Computed values

Cs3Ta18W12Sn2Sb4 (C2/m)
functional: r²SCAN+rVV10
cell volume V (Z = 2): 1672 Å³

Al(CN2)(NH2) (Ima2)
functional: GGA-PBE
cell volume V (Z = 4): 516.3 Å³
volume per atom: 18.44 Å³

Rb3ZnO3 (C2/m)
functional: r²SCAN
cell volume V (Z = 4): 561.7 Å³

BaPd2As (I41/amd)
functional: r²SCAN+rVV10
cell volume V: 431.4 Å³
number of formula units Z: 4

Al5N2P3 (R3m)
functional: PET-MAD-S 1.6 (machine-learned potential)
cell volume V (hexagonal axes, 30 atoms): 482.0 Å³

BaPd2InGe (P4/nmm)
functional: r²SCAN
cell volume V (10 atoms): 226.1 Å³

D022 VAl3 (I4/mmm)
functional: GGA-PBE
cell volume V: 117.8 Å³
number of formula units Z: 2
volume per atom: 14.73 Å³

NiCu2Sn2 (P-6m2)
functional: AM05
cell volume V: 79.65 Å³
number of formula units Z: 1

LiAgGe (P63/mmc)
functional: r²SCAN
cell volume V: 100.9 Å³
number of atoms in the cell: 6

Ag2TiWS6 (R3)
functional: GGA-PBE
cell volume V (hexagonal axes, Z = 3): 596.1 Å³
volume per atom: 19.87 Å³

NaLiTaNbO6 (R3)
functional: r²SCAN
cell volume V (hexagonal axes): 339.8 Å³
number of atoms in the cell: 30

RbLiMoO4 (lithium rubidium molybdate) (P63)
functional: GGA-PBEsol
cell volume V: 251.0 Å³
number of formula units Z: 2
volume per atom: 17.93 Å³

Pt2NiCuAl4 (P4mm)
functional: r²SCAN
cell volume V: 107.0 Å³
number of formula units Z: 1

Na3AuCo4O8 (Imm2)
functional: PET-OMAD-S (machine-learned potential)
cell volume V: 322.7 Å³
number of formula units Z: 2

NiRh3B3 (Pnma)
functional: r²SCAN
cell volume V (Z = 4): 273.0 Å³

KNa2AgO2 (I4mm)
functional: r²SCAN+D4
cell volume V (12 atoms): 215.9 Å³